Calculations on ZrO2 (space group Pbca, #61) with PET-OMAD-S+D3(BJ) (machine-learned potential) yield a cell volume of 311.3 Å³ and a number of formula units Z of 8.
Calculations on MnPb3S2Te2 (space group R-3m) with PET-OMat-S (machine-learned potential) yield a unit cell volume (hexagonal axes) of 676.0 Å³ and a number of atoms in the cell of 24.
With HISS, we obtain for SnSe2 (space group Pbcn, #60) a conventional cell volume (12 atoms) of 308.2 Å³.
Calculations on Pd3Ag (space group Cmmm, #65) with EAM (force field) yield a unit cell volume (8 atoms) of 121.3 Å³ and a volume per atom of 15.17 Å³.
With HSE06, we obtain for Nb4N4SO3 (space group P1, #1) a unit cell volume (Z = 1) of 138.6 Å³.
Calculations on CoNiSi2 (space group P4mm) with r2SCAN yield a unit cell volume of 44.59 Å³ and a number of atoms in the cell of 4.
Calculations on C (space group Fd-3m, #227) with r2SCAN+rVV10 yield a unit cell volume (8 atoms) of 45.04 Å³ and a volume per atom of 5.630 Å³.
Calculations on Nb2WMo6 (space group C2/m, #12) with PBEsol yield a unit cell volume (Z = 2) of 284.1 Å³.
With r2SCAN, we obtain for Y2IrO5 (space group P-1, #2) a cell volume (Z = 4) of 407.7 Å³ and a volume per atom of 12.74 Å³.
With r2SCAN, we obtain for Sr2LaFe3O9 (space group P-3m1, #164) a unit cell volume of 172.7 Å³ and a number of formula units Z of 1.
Calculations on PdPt3In4 (space group Im-3m, #229) with r2SCAN yield a unit cell volume of 281.9 Å³ and a number of atoms in the cell of 16.
With PBE, we obtain for MgZn3O4 (space group Pm-3m) a cell volume of 80.24 Å³, a number of atoms in the cell of 8 and a volume per atom of 10.03 Å³.